DFT results

According to DFT-PBEsol, spinel zinc gallate in Fd-3m, No. 227 has a volume of the unit cell of 582.6 Å³ and a number of formula units Z of 8.